Simulation summary

compound  space group  theory  remark  result
ordered W0.5Mo0.5O2  P-42_1m  GGA-PBEsol  -  unit cell volume (12 atoms) 131.8 Å³; volume per atom 10.99 Å³
O1-NiO2  P-3m1  DFT-LDA  doubtful: it relaxed to a cell whose proportions differ from the given one's by over 8%  unit cell volume (Z = 1) 27.73 Å³; volume per atom 9.242 Å³
zincblende gallium antimonide  -  MACE-MPA-0 (machine-learned potential)  -  unit cell volume 238.7 Å³; number of atoms in the cell 8
Cu2SiSe3  Cc  r²SCAN  -  unit cell volume (Z = 4) 496.3 Å³
ErWC2  Pnma  r²SCAN  -  unit cell volume (16 atoms) 203.4 Å³; volume per atom 12.71 Å³
Pd2In3Sn  P-4m2  r²SCAN  -  unit cell volume (Z = 1) 131.2 Å³; volume per atom 21.87 Å³
YAl2Si2  P-3m1  r2SCAN+rVV10  -  unit cell volume (5 atoms) 99.50 Å³; volume per atom 19.90 Å³
diamond-cubic germanium  -  DFT-LDA  -  unit cell volume (8 atoms) 177.4 Å³; volume per atom 22.17 Å³
Ni4AgZn5  P4/mmm  r²SCAN  -  unit cell volume (Z = 1) 124.3 Å³
Pb3S4  Pbam  GGA-PBEsol  -  unit cell volume (Z = 2) 355.1 Å³; volume per atom 25.36 Å³
BiI (bismuth monoiodide)  P2_1/m  r2SCAN+rVV10  -  unit cell volume (Z = 8) 658.2 Å³
15R-zinc sulfide  R3m  PET-OMAD-S (machine-learned potential)  -  unit cell volume (hexagonal axes) 576.7 Å³; number of atoms in the cell 30
Nb6MoW  Cmmm  GGA-PBEsol  -  unit cell volume (16 atoms) 269.8 Å³; volume per atom 16.87 Å³
B3P2As  I-4m2  GGA-PBEsol  -  unit cell volume (Z = 2) 146.6 Å³; volume per atom 12.22 Å³
S (sulfur)  P3_221  r2SCAN+D3(BJ)  -  unit cell volume (9 atoms) 216.0 Å³
Mg2HfTiN4  I-4m2  r²SCAN  -  unit cell volume 167.0 Å³; number of formula units Z 2; volume per atom 10.44 Å³
MgSiSbAs  I2_12_12_1  mBEEF  -  unit cell volume (Z = 4) 424.0 Å³
C15 NbCr2  -  rVV10  -  unit cell volume 339.4 Å³; number of atoms in the cell 24
AgFeSnSe4  Imma  GGA-PBEsol  -  unit cell volume 615.5 Å³; number of formula units Z 4
TiTaCr  Amm2  r²SCAN  -  unit cell volume (24 atoms) 374.9 Å³; volume per atom 15.62 Å³
Ti2NbCu12  I4/m  PET-OMat-S (machine-learned potential)  -  unit cell volume (30 atoms) 385.3 Å³
Cd3SeTe2  P3m1  PET-MAD-S 1.6 (machine-learned potential)  -  unit cell volume (6 atoms) 198.4 Å³
ordered Hf0.25Ti0.75O2  Cmmm  GGA-PBEsol  -  unit cell volume 260.2 Å³; number of atoms in the cell 24; volume per atom 10.84 Å³
NiRhP  P-62m  r²SCAN  -  unit cell volume 106.5 Å³; number of formula units Z 3
MnNi5  P4/mmm  r²SCAN  -  unit cell volume 131.6 Å³; number of atoms in the cell 12
ordered Hf0.5Zr0.5O2  Pc  GGA-PBEsol  -  unit cell volume (12 atoms) 132.7 Å³
HgZn6S7  R3m  HSE  -  unit cell volume (hexagonal axes) 871.2 Å³; number of formula units Z 3
Mg2TaN3  Cmc2_1  r2SCANh  -  unit cell volume (24 atoms) 314.6 Å³; volume per atom 13.11 Å³
Sr2TiSnO6  I4/m  r²SCAN  -  unit cell volume 252.9 Å³; number of atoms in the cell 20; volume per atom 12.64 Å³
Ru  Im-3m  GGA-PBE  -  unit cell volume (2 atoms) 28.45 Å³
ordered FrBr0.4I0.6  C2/m  GGA-PBEsol  -  unit cell volume (20 atoms) 1096 Å³
BaIrPtS6  P312  r²SCAN  -  unit cell volume (9 atoms) 227.9 Å³